Calculated properties

Within DFT (r2SCAN), the Y-Ni compound Y$_2$Ni$_3$ (Fdd2) is found to have a distance between nearest nickel atoms of 2.40 Å and a NN Y–Ni separation of 2.81 Å.

Within hybrid DFT (HSE06), the Sc-Zn-Sn compound Sc$_2$Zn$_2$Sn (Cmmm) is found to have a Debye temperature Θ$_D$ from the average sound velocity of 342.7 K.

Within r²SCAN+D3(BJ), CsKScBiS$_4$ (P2/m) is found to have an average volume per atom of 26.3 A^3/atom.

Within DFT (PBEsol), CdMgSe2 (P4/mmm) (on the lattice of CdMgS2) is found to have a density of electronic states g(E) within roughly 0.2 eV on either side of the Fermi level of 0.130 states/eV per atom.

Within DFT (r2SCAN), the Mn-Al compound MnAl (Pnma) is found to have a magnitude of the Al quadrupole coupling constant of 3.15 MHz and a highest ν$_{NQR}$(Al) of 0.928 MHz.

AuCd$_2$GaS$_4$ (gold cadmium gallium sulfide) (I$\bar{4}$2m) was studied in DFT (r2SCAN), where its theoretical VBM–CBM gap equals 0.77 eV.

KCrSe$_2$ (potassium chromium selenide) (R$\bar{3}$m) was studied in PBEsol+SOC, where its highest spin moment of any atom equals 2.989 μ_B and its magnitude of the largest atomic orbital magnetic moment equals 0.003 μ_B.

Zr$_{i}$ migration in zinc-blende BAs (q = 0) was studied in DFT (r2SCAN) (remark: this method missed its lab check), where its E$_m$ (3D) equals 2.27 eV.